DFT-r2SCAN gives Ti4SnSiC2 (No. 187) a DOS at E_F of 0.41 per eV per atom.
DFT-r2SCAN predicts that Pr2Ni5B4 (No. 12) has a DOS at E_F of 0.47 per eV per atom.
DFT-r2SCAN gives SrCu4Si (No. 65) a DOS at E_F of 0.42 per eV per atom.
DFT-r2SCAN predicts that Mg2Ag5Al5 (No. 47) has a DOS at E_F of 0.29 per eV per atom.